Calculated properties

We ran r2SCAN meta-GGA on Mn<sub>6</sub>ZnGeN<sub>2</sub> [P4/mmm] and found that its magnetic moment is 20.24 μB per formula unit. We ran DFT (PBE) on WOsB<sub>8</sub> [Pmma] and found that its magnetic moment is 0.00 μB per formula unit. When Eu<sub>2</sub>(OH)F<sub>3</sub> [Pmn2<sub>1</sub>] is calculated with r2SCAN meta-GGA (remark: the magnetic order is undecided), the net magnetic moment is 14.0 μB per formula unit. We ran HISS on RuNiCu [P4mm] (remark: another spin order may be lower) and found that its M<sub>tot</sub> is 3.01 μB per formula unit.